DFT results

Compound; Space group; Functional; Result
BaCaLi2Zn2; P-3m1; PET-MAD-S 1.6 (machine-learned potential); "unit cell volume 162.2 Å³; number of formula units Z 1"
Sc3InN4; Cmmm; r2SCAN; unit cell volume (16 atoms) 188.5 Å³